r2SCAN+U gives Cr1 Ge1 Mn1 O6 (space group P4₂nm) (300 K) a lattice thermal conductivity within one 100 nm grain (a) of 14 W/(m K), a lattice thermal conductivity within one 100 nm grain (b) of 14 W/(m K) and a lattice thermal conductivity within one 100 nm grain (c) of 16 W/(m K). r2SCAN gives Ge1 O6 Sb3 (space group P2₁) a volume of 16.3 Å³/atom. HSE06 gives Ag2 Al2 Mg1 (space group C2/m) ((001)-plane biaxial strain: +1.2%) a lowest optical phonon at the zone centre (negative if imaginary) of 66.90 cm⁻¹. r2SCAN gives TiIrCdAl (space group F-43m) a volume of 15.7 Å³/atom. r2SCAN gives Ag3 Cl2 F6 P1 (space group C2/m) a shear modulus of 6.1 GPa, a Young's modulus of 16.6 GPa, a Poisson ratio of 0.37, a density of 4.52 g/cm³, a hydrostatic bulk modulus of 18.2 GPa and a universal anisotropy index of 4.2. r2SCAN+rVV10 predicts that glassy Sb₀.₁Se₀.₉ has a density of 4.442 g/cm³, a Young's modulus of 13.296 GPa and a mean bond length of 2.446 Å. r2SCAN gives AgGa5Se8 (space group C2) (at 600 K) a lattice thermal conductivity (a) of 1.2 W/(m K), a lattice thermal conductivity (b) of 1.4 W/(m K) and a lattice thermal conductivity (c) of 1.2 W/(m K). r2SCAN+SOC gives p-type transport in CdC₂O₄·3H₂O (space group P1̄) (remark: The holes are so heavy that they may hop rather than move in bands, which the calculation assumes) a Seebeck coefficient at 600 K (doping 1e+18 per cm³) of 804 μV/K, a Seebeck coefficient at 600 K (doping 1e+19 per cm³) of 605 μV/K, a Seebeck coefficient at 600 K (doping 1e+20 per cm³) of 407 μV/K and a Seebeck coefficient at 600 K (doping 1e+21 per cm³) of 206 μV/K.